Simulation summary

compound  symmetry  theory  remark  total magnetic moment per formula unit [μB]
C1 Ga1 Mn1 V1  P-3m1  r2SCAN  -  2.43
C20H20Cl2MnN4O2  P-1  r2SCAN+rVV10  -  0.00
SrLa2Co  P-3m1  r2SCAN  -  0.41
Co7Hg5C3  Pmma  PBE  another spin order may be lower  2.88
Co2 Ni1  I41/amd  r2SCAN  -  4.37
Sr2ZrO3  Immm  r2SCAN  -  0.00
Al2 In1 Zr1  I4/mmm  r2SCAN  -  0.00
Dy2 N1 Pb1  P63/mmc  r2SCAN  4f moments left out  0.00
Mo7 N12 Ta1  Cm  r2SCAN  -  0.00
Ge1 Hg2 Se4  Pmn21  r2SCAN+rVV10  -  0.00
Cs1 F5 Ge1  R-3c  PBE  -  0.00
O32 Sc8 V7 W1  P1  r2SCAN  the magnetic order is undecided  0.00
Mn2 Na5 Ni5 O12  C2  PBE+U  another spin order may be lower  15.00
Cu2NiSnS4  I-4  PBEsol+SOC  other calculations of this phase find no net moment  1.20
HfGeO4 (hafnium germanate)  I41/amd  r2SCAN+rVV10  -  0.00
Li2 Mn1 O3  Immm  r2SCAN  -  0.00
In3 O4 P1  P1  r2SCAN  -  0.00
BaNi5Ga3  Cmmm  r2SCAN  -  0.00
Co1 Fe1 Pt5  R3m  BLYP  another spin order may be lower  6.13
Zr6RuCl15  Im-3m  r2SCAN+rVV10  -  0.99
Li1 Mg1 N8 Sc5 V2  R3m  r2SCAN  -  1.5
TbAl  Pbcm  r2SCAN  4f moments left out  0.00
Br2 Cu1 F12 Nb2  P-1  rev-vdW-DF2  the magnetic order is undecided  0.85
PdBr  R-3m  r2SCAN+rVV10  -  0.00